ScCo₂B₆ (Immm) by DFT-r2SCAN → plasma frequency 2.85 eV, root-mean-square Fermi velocity 2.93 ×10⁵ m/s, ρ0 × λ 19.5 ×10⁻¹⁶ Ω m², min. plasma freq. 1.91 eV, max. plasma freq. 3.58 eV, ρ × λ (best axis) 12.9 ×10⁻¹⁶ Ω m²
ZrTe₂ (zirconium ditelluride) (R-3m) by r2SCAN+rVV10 → plasma frequency 1.85 eV, root-mean-square Fermi velocity 4.67 ×10⁵ m/s, ρ0 × λ 72.0 ×10⁻¹⁶ Ω m², min. plasma freq. 0.78 eV, max. plasma freq. 2.20 eV, ρ × λ (best axis) 52.9 ×10⁻¹⁶ Ω m²
CuTiTaS₄ (Imma) by DFT-r2SCAN → plasma frequency 2.01 eV, root-mean-square Fermi velocity 2.48 ×10⁵ m/s, ρ0 × λ 33.7 ×10⁻¹⁶ Ω m², min. plasma freq. 1.63 eV, max. plasma freq. 2.21 eV, ρ × λ (best axis) 29.1 ×10⁻¹⁶ Ω m²
Ba₂MgCuZn₂ (Ibam) by DFT-r2SCAN → plasma frequency 2.68 eV, root-mean-square Fermi velocity 3.40 ×10⁵ m/s, ρ0 × λ 25.2 ×10⁻¹⁶ Ω m², min. plasma freq. 2.14 eV, max. plasma freq. 3.11 eV, ρ × λ (best axis) 19.5 ×10⁻¹⁶ Ω m²
Hf₃Mn₄P₄ (Immm) by DFT-r2SCAN → plasma frequency 2.63 eV, root-mean-square Fermi velocity 2.55 ×10⁵ m/s, ρ0 × λ 19.8 ×10⁻¹⁶ Ω m², min. plasma freq. 2.11 eV, max. plasma freq. 3.02 eV, ρ × λ (best axis) 16.0 ×10⁻¹⁶ Ω m²
Er₂RhSi₃ (P6₃/mmc) by DFT-r2SCAN → plasma frequency 2.81 eV, root-mean-square Fermi velocity 4.87 ×10⁵ m/s, ρ0 × λ 32.6 ×10⁻¹⁶ Ω m², min. plasma freq. 2.80 eV, max. plasma freq. 2.84 eV, ρ × λ (best axis) 29.1 ×10⁻¹⁶ Ω m²
Mg₅RhCu (Cmcm) by DFT-r2SCAN → plasma frequency 5.37 eV, root-mean-square Fermi velocity 7.74 ×10⁵ m/s, ρ0 × λ 13.9 ×10⁻¹⁶ Ω m², min. plasma freq. 4.44 eV, max. plasma freq. 6.28 eV, ρ × λ (best axis) 10.7 ×10⁻¹⁶ Ω m²
Hf₄CN₃ (Pm-3m) by DFT-r2SCAN → plasma frequency 7.61 eV, root-mean-square Fermi velocity 10.1 ×10⁵ m/s, ρ0 × λ 8.80 ×10⁻¹⁶ Ω m²
LaNiPt₂ (R-3m) by DFT-r2SCAN → plasma frequency 2.79 eV, root-mean-square Fermi velocity 3.07 ×10⁵ m/s, ρ0 × λ 20.8 ×10⁻¹⁶ Ω m², min. plasma freq. 2.66 eV, max. plasma freq. 2.85 eV, ρ × λ (best axis) 20.7 ×10⁻¹⁶ Ω m²
CaCuAu4 (C2/m) by DFT-r2SCAN → plasma frequency 4.39 eV, root-mean-square Fermi velocity 7.34 ×10⁵ m/s, ρ0 × λ 19.6 ×10⁻¹⁶ Ω m², min. plasma freq. 3.84 eV, max. plasma freq. 4.86 eV, ρ × λ (best axis) 15.9 ×10⁻¹⁶ Ω m²
La₆TeBr₈ (R-3) by r2SCAN+rVV10 → plasma frequency 2.70 eV, root-mean-square Fermi velocity 4.31 ×10⁵ m/s, ρ0 × λ 30.7 ×10⁻¹⁶ Ω m², min. plasma freq. 0.23 eV, max. plasma freq. 3.31 eV, ρ × λ (best axis) 20.6 ×10⁻¹⁶ Ω m²
La₈IrAg₂ (C2/m) by DFT-r2SCAN → plasma frequency 2.17 eV, root-mean-square Fermi velocity 2.38 ×10⁵ m/s, ρ0 × λ 27.0 ×10⁻¹⁶ Ω m², min. plasma freq. 2.00 eV, max. plasma freq. 2.47 eV, ρ × λ (best axis) 21.7 ×10⁻¹⁶ Ω m²
La₂Rh₅Zn₂In (P4/mbm) by DFT-r2SCAN → plasma frequency 3.75 eV, root-mean-square Fermi velocity 4.31 ×10⁵ m/s, ρ0 × λ 16.4 ×10⁻¹⁶ Ω m², min. plasma freq. 2.55 eV, max. plasma freq. 5.41 eV, ρ × λ (best axis) 8.62 ×10⁻¹⁶ Ω m²
Mg₃In₅ (I4/mmm) by DFT-r2SCAN → plasma frequency 8.12 eV, root-mean-square Fermi velocity 12.6 ×10⁵ m/s, ρ0 × λ 9.83 ×10⁻¹⁶ Ω m², min. plasma freq. 7.73 eV, max. plasma freq. 8.30 eV, ρ × λ (best axis) 9.41 ×10⁻¹⁶ Ω m²
WFeB4 (P-6m2) by DFT-r2SCAN → plasma frequency 2.17 eV, root-mean-square Fermi velocity 2.63 ×10⁵ m/s, ρ0 × λ 32.1 ×10⁻¹⁶ Ω m², min. plasma freq. 1.58 eV, max. plasma freq. 2.41 eV, ρ × λ (best axis) 26.4 ×10⁻¹⁶ Ω m²
Co₂Ni₄Ga₂C (P4/mmm) by DFT-r2SCAN → plasma frequency 1.42 eV, root-mean-square Fermi velocity 2.03 ×10⁵ m/s, ρ0 × λ 51.2 ×10⁻¹⁶ Ω m², min. plasma freq. 1.41 eV, max. plasma freq. 1.45 eV, ρ × λ (best axis) 50.7 ×10⁻¹⁶ Ω m²